Computed values

Q: What does optB86b-vdW give for Re3VS5Se3 (P3m1)?
A: The net magnetic moment is 0.00 μB/formula unit.

Task: estimate the r2SCAN+rVV10 result for La2SbTe3 (P-4m2, no. 115).
Answer: net magnetic moment 0.00 μB/formula unit

Task: estimate the r2SCAN meta-GGA result for OsNb4N3H2 (P-6m2, no. 187).
Answer: net magnetic moment 0.00 μB/formula unit

Q: What does r2SCAN meta-GGA give for LiInGaAsS2 (Imm2, no. 44)?
A: The net magnetic moment is 0.00 μB/formula unit.